Simulation summary

Ag2Bi2Al2S3Cl8 [P-62c] was studied in r2SCAN+rVV10, where its absolute value of the nuclear quadrupole coupling constant of aluminum equals 3.94 MHz, its highest nuclear quadrupole resonance frequency of aluminum equals 1.18 MHz, its EFG V$_{zz}$ (S) equals -8.11 ×10²¹ V/m², its EFG asymmetry (S) equals 0.04, its absolute value of the nuclear quadrupole coupling constant of sulfur equals 13.6 MHz and its highest nuclear quadrupole resonance frequency of sulfur equals 6.81 MHz. Within DFT (r2SCAN), Sr2NF [I41/amd] is found to have an absolute value of the nuclear quadrupole coupling constant of nitrogen of 0.512 MHz, a highest nuclear quadrupole resonance frequency of nitrogen of 0.384 MHz, an EFG V$_{zz}$ (F) of 0.31 ×10²¹ V/m² and an EFG asymmetry (F) of 0.00. Zr$_{2}$Hf [Cmcm] was studied in DFT (r2SCAN), where its absolute value of the nuclear quadrupole coupling constant of zirconium equals 21.7 MHz and its highest nuclear quadrupole resonance frequency of zirconium equals 6.48 MHz. Within DFT (r2SCAN), Ni4In2N [I4/mmm] is found to have an absolute value of the nuclear quadrupole coupling constant of nitrogen of 0.508 MHz and a highest nuclear quadrupole resonance frequency of nitrogen of 0.381 MHz. Within r2SCAN+rVV10, K2TcI2Br4 [C2/m] is found to have an absolute value of the nuclear quadrupole coupling constant of technetium of 4.33 MHz, a highest nuclear quadrupole resonance frequency of technetium of 0.721 MHz, an EFG V$_{zz}$ (I) of 47.3 ×10²¹ V/m², an EFG asymmetry (I) of 0.01, an absolute value of the nuclear quadrupole coupling constant of iodine of 787 MHz and a highest nuclear quadrupole resonance frequency of iodine of 236 MHz. La4NiAl3O12 [I4/mmm] was studied in r2SCAN+U, where its absolute value of the nuclear quadrupole coupling constant of nickel equals 45.7 MHz and its highest nuclear quadrupole resonance frequency of nickel equals 22.9 MHz. Within DFT (r2SCAN), MgIn [P4/mmm] is found to have an absolute value of the nuclear quadrupole coupling constant of indium of 79.0 MHz and a highest nuclear quadrupole resonance frequency of indium of 13.2 MHz. La2ScVO6 [P21/c] was studied in r2SCAN+U, where its absolute value of the nuclear quadrupole coupling constant of scandium equals 3.87 MHz, its highest nuclear quadrupole resonance frequency of scandium equals 0.742 MHz, its EFG V$_{zz}$ (V) equals -7.83 ×10²¹ V/m², its EFG asymmetry (V) equals 0.37, its absolute value of the nuclear quadrupole coupling constant of vanadium equals 9.85 MHz and its highest nuclear quadrupole resonance frequency of vanadium equals 2.08 MHz. Within DFT (r2SCAN), GaIrCa [Pnma] is found to have an absolute value of the nuclear quadrupole coupling constant of gallium of 20.4 MHz and a highest nuclear quadrupole resonance frequency of gallium of 10.5 MHz.